First-principles data

## K$_2$LiIrBr$_6$ [No. 164]
r²SCAN results
volume of the unit cell: 299.2 Å³
number of atoms in the cell: 10

## MgHg$_3$Ir$_2$Cu$_6$ [No. 160]
GGA-PBEsol results
unit cell volume (hexagonal axes): 530.9 Å³
number of atoms in the cell: 36
volume per atom: 14.75 Å³

## MgAuAl [No. 216]
MACE-MPA-0 (machine-learned potential) results
conventional cell volume (12 atoms): 242.8 Å³

## Ba$_2$TeH$_2$ [No. 139]
HSE results
cell volume: 267.9 Å³
number of atoms in the cell: 10
volume per atom: 26.79 Å³